{"formula": "Ni3In7", "sg": "Im-3m", "xc": "r²SCAN", "unit cell volume [Å³]": 774.4, "number of formula units Z": 4, "volume per atom [Å³]": 19.36}
{"formula": "trigonal B₃Al₃P₂Sb₄", "sg": "P3m1, trigonal", "xc": "r²SCAN", "unit cell volume [Å³]": 240.2, "number of formula units Z": 1, "volume per atom [Å³]": 20.02}
{"formula": "monoclinic Al₄N₂PAs", "sg": "Pm, monoclinic", "xc": "PBEsol", "unit cell volume [Å³]": 123.2, "number of atoms in the cell": 8}
{"formula": "tetragonal titanium cobalt boride (Ti₃Co₅B₂)", "sg": "P4/mbm, tetragonal", "xc": "r²SCAN", "unit cell volume [Å³]": 216.4, "number of atoms in the cell": 20}
{"formula": "hcp Cd", "xc": "MACE-MPA-0 (machine-learned potential)", "unit cell volume [Å³]": 46.00, "number of atoms in the cell": 2}
{"formula": "CuAu-ordered Ga₂AsSb", "xc": "PBEsol", "unit cell volume [Å³]": 102.4, "number of formula units Z": 1, "volume per atom [Å³]": 25.60}
{"formula": "triclinic Ca₂SnGe₃O₉", "sg": "P1̄, triclinic", "xc": "r²SCAN", "unit cell volume (30 atoms) [Å³]": 428.7}
{"formula": "rhombohedral copper zinc oxide (CuZn₆O₇)", "sg": "R3m, rhombohedral", "xc": "PBEsol", "unit cell volume (hexagonal axes, Z = 3) [Å³]": 490.5}
{"formula": "Au2TaNbS6", "sg": "Pmc21", "xc": "rev-vdW-DF2", "unit cell volume [Å³]": 426.6, "number of formula units Z": 2, "volume per atom [Å³]": 21.33}
{"formula": "monoclinic actinium tin oxide (Ac₅Sn₂O₁₂)", "sg": "C2/m, monoclinic", "xc": "r²SCAN", "unit cell volume (Z = 2) [Å³]": 655.5}
{"formula": "rhombohedral potassium samarium telluride (KSmTe₂)", "sg": "R3̄m, rhombohedral", "xc": "PBEsol", "unit cell volume (hexagonal axes) [Å³]": 433.6, "number of formula units Z": 3}
{"formula": "tetragonal sodium lithium gallium sulfide (NaLiGa₂S₄)", "sg": "I4̄, tetragonal", "xc": "PW91", "unit cell volume [Å³]": 356.0, "number of formula units Z": 2, "volume per atom [Å³]": 22.25}
{"formula": "orthorhombic GaOCl", "sg": "Pmmn, orthorhombic", "xc": "r²SCAN+D3(BJ)", "unit cell volume [Å³]": 95.56, "number of formula units Z": 2}
{"formula": "monoclinic MgZnSeTe", "sg": "Cc, monoclinic", "xc": "r²SCAN", "unit cell volume [Å³]": 441.1, "number of formula units Z": 4}
{"formula": "matlockite-type CaFCl", "xc": "PBEsol", "unit cell volume [Å³]": 99.86, "number of atoms in the cell": 6}
{"formula": "cubic sodium gold titanium telluride (NaAu₃TiTe₄)", "sg": "P4̄3m, cubic", "xc": "SevenNet-0 (machine-learned potential)", "unit cell volume (Z = 1) [Å³]": 287.9}
{"formula": "cubic cesium sodium iridium chloride (Cs₂NaIrCl₆)", "sg": "Fm3̄m, cubic", "xc": "PBEsol", "unit cell volume [Å³]": 1065, "number of formula units Z": 4}
{"formula": "rhombohedral ScSbSTe₂", "sg": "R3m, rhombohedral", "xc": "PBE+D3(BJ)", "unit cell volume (hexagonal axes, Z = 3) [Å³]": 394.9}
{"formula": "orthorhombic ZrSiO₄", "sg": "Cmmm, orthorhombic", "xc": "r²SCAN", "unit cell volume [Å³]": 123.5, "number of atoms in the cell": 12}
{"formula": "rhombohedral gallium aluminum indium antimonide (Ga₂AlIn₂Sb₅)", "sg": "R3m, rhombohedral", "xc": "r²SCAN", "unit cell volume (hexagonal axes, 30 atoms) [Å³]": 944.2, "volume per atom [Å³]": 31.47}
{"formula": "orthorhombic rubidium tin hydride (RbSnH)", "sg": "Ama2, orthorhombic", "xc": "PET-OMAD-S (machine-learned potential)", "unit cell volume [Å³]": 351.8, "number of formula units Z": 4}
{"formula": "tetragonal intermetallic Nb₂Pt₃Zn", "sg": "P4/mmm, tetragonal", "xc": "r²SCAN", "unit cell volume (6 atoms) [Å³]": 92.98}
{"formula": "tetragonal intermetallic SrCa₂Zn₃", "sg": "P4/mmm, tetragonal", "xc": "WC", "unit cell volume [Å³]": 150.8, "number of atoms in the cell": 6}
{"formula": "β-brass (CuZn)", "sg": "Pm-3m", "xc": "r²SCAN", "unit cell volume [Å³]": 24.90, "number of formula units Z": 1}
{"formula": "B2 NiHf", "sg": "Pm-3m", "xc": "PBEsol", "unit cell volume (2 atoms) [Å³]": 30.83}
{"formula": "monoclinic K₂NaBP₂", "sg": "C2/m, monoclinic", "xc": "PBEsol", "unit cell volume (24 atoms) [Å³]": 631.6, "volume per atom [Å³]": 26.32}
{"formula": "tetragonal intermetallic Mg₁₄AgAl", "sg": "P4/mmm, tetragonal", "xc": "r²SCAN", "unit cell volume (16 atoms) [Å³]": 343.2, "volume per atom [Å³]": 21.45}
{"formula": "monoclinic calcium zinc oxide (Ca₅ZnO₆)", "sg": "P2/m, monoclinic", "xc": "PBE", "unit cell volume [Å³]": 161.8, "number of formula units Z": 1, "volume per atom [Å³]": 13.48}
{"formula": "Ta2Zr2MoP5", "sg": "P-6m2", "xc": "r²SCAN", "unit cell volume (Z = 1) [Å³]": 166.6}
{"formula": "tetragonal lithium barium aluminum nitride (LiBaAl₃N₄)", "sg": "P4₂/m, tetragonal", "xc": "HSEsol", "unit cell volume (36 atoms) [Å³]": 424.1, "volume per atom [Å³]": 11.78}
{"formula": "YNiRhB2C", "sg": "I-4m2", "xc": "r²SCAN", "unit cell volume [Å³]": 137.4, "number of formula units Z": 2}
{"formula": "hexagonal intermetallic GdPtIn", "sg": "P6̄2m, hexagonal", "xc": "PBE", "unit cell volume [Å³]": 203.0, "number of formula units Z": 3}